Formula	Symmetry	System	Method	Remark	Result
Ta2BeSiO8	I-4m2, No. 119	temperature: 300	Boltzmann equation in PET-MAD, on a structure that the potential relaxed and DFT didn't	-	share of the lattice thermal conductivity that is tunnelling between modes at 300 K by the Boltzmann equation in a learned potential 2.81 %; share of the heat-carrying phonons' scattering that is by four-phonon collisions at 300 K by the Boltzmann equation in a learned potential 4.1 %; free path beyond which half of the heat is carried at 300 K by the Boltzmann equation in a learned potential 57.8 nm; lattice thermal conductivity along a at 300 K by the Boltzmann equation in a learned potential 14.52 W/(m K); lattice thermal conductivity along b at 300 K by the Boltzmann equation in a learned potential 14.52 W/(m K); lattice thermal conductivity along c at 300 K by the Boltzmann equation in a learned potential 15.30 W/(m K)
AlInMnS4	I-4, No. 82	T/K = 300	DFT-r2SCAN	-	frequency below which heat is carried (50%) 37 cm-1; frequency below which heat is carried (90%) 84 cm-1
C12H16K2MgN12O16	C2/m, No. 12	-	DFT-HSE06	-	theoretical least direct gap 6.21 eV; theoretical band gap with spin-orbit coupling 6.13 eV
Ga2Cu2SeS3	C2, No. 5	S on the Se site (S_Se), at the defect's most favorable μ limit	r2SCAN with HSE06 band edges	-	formation energy with Fermi level at valence band top (charge 0) -0.01 eV
CsAsIF3	C2/m	-	DFT-r2SCAN	-	energy above hull 0.0 meV/atom; cohesive energy 3.40 eV/atom; density 4.06 g/cm³; formation energy with spin-orbit coupling -2.151 eV/atom
Cu4Zr3SiGe	P-6, No. 174	-	PET-OMAD-S (machine-learned potential)	-	bulk modulus 135 GPa
InIr2Sr2Si	P4mm, No. 99	-	DFT-r2SCAN	-	colour CIELAB (L*) 74; colour CIELAB (a*) -2; colour CIELAB (b*) 9; colour CIELAB (C*) 9
Y4Si2O7S3	I41/amd, No. 141	N at the O position (N_O), lattice site 8e (0, 0.25, 0.15), growth environment where the defect forms most readily	r2SCAN with HSE06 band edges	further charges may be stable	formation energy with Fermi level at valence band top (charge 0) 1.26 eV; formation energy with Fermi level at valence band top (charge -1) 2.17 eV
antifluorite Na2Se	-	Li interstitial (Li_i)	DD-RSH-CAM	-	transition level above valence band (+1/0) 4.21 eV; transition level below conduction band (+1/0) 0.09 eV
amorphous As32Ge31Te37	-	-	r2SCAN+rVV10	a learned potential made the glass	harmonic heat capacity (500 K) 0.262 J/(g K); harmonic heat capacity (600 K) 0.263 J/(g K)
Ag5Cu3	P4/mmm	+1.5% uniaxial strain along [110]	DFT-PBEsol	-	lowest optical phonon at the zone centre (negative if imaginary) 53.08 cm⁻¹
PtFe4	R-3m, No. 166	double counting: fixed, bands: r2scan, kelvin: 600	r2SCAN+DMFT at 600 K with a fixed double counting, paramagnetic	-	paramagnet's gap by DMFT 0.0 eV; paramagnet's largest lasting local moment along one axis by DMFT 2.28 μB; largest instantaneous local moment along one axis by DMFT 2.61 μB